Computed values

1. InZnAsTe (R3m, no. 160), point defect H_i, in the growth that favours it most: r2SCAN+rVV10 with HSE06 band edges (remark: further charges may be stable) defect formation energy at mid-gap 1.75 eV